Formula	Space group	System	Method	Remark	Result
trigonal CoNi₂Si₆	P3̄m1	-	PBEsol	-	E_f -0.52 eV per atom
orthorhombic SrYAgTe₃	Cmcm	-	r2SCAN+SOC	-	electron effective mass 0.62 mₑ
tetragonal SrAcGaO₄	I4mm	constrained to the SrAcAlO₄ lattice	r²SCAN	-	static relative permittivity 18.3
orthorhombic TiNb₃C₄	Cmmm	-	PBEsol	-	electron-phonon-coupling-weighted log-average phonon energy 34.5 meV; clean-limit London penetration depth 39 nm; clean-limit coherence length 81 nm; superconducting gap anisotropy on the Fermi surface 32 %; λ⟨ω²⟩ 1358 meV²
tetragonal La₅AsTe₄	I4/mmm	-	r2SCAN+rVV10	-	shear modulus μ 29.3 GPa; E-modulus 76.0 GPa; Poisson ratio (ν) 0.30; ρ_calc 6.47 g cm⁻³; inverse volume compressibility 62.2 GPa; universal elastic anisotropy (AU) 2.8
monoclinic Ba₃Cr₂S₇	P2₁/m	-	r²SCAN	the magnetic order is undecided	net magnetic moment μ 0.33 Bohr magnetons per atom
tetragonal TaNb₄W₄	I4/mmm	-	r²SCAN	-	density of states at the Fermi energy 0.71 per eV per atom
stannite Cu₂ZnGeS₄ (110) surface	I4̄2m	terminated by half a plane of Cu₂S₂ over ZnGeS₂	r²SCAN	-	average surface stress (fxx + fyy)/2 (positive in tension) 0.2 N/m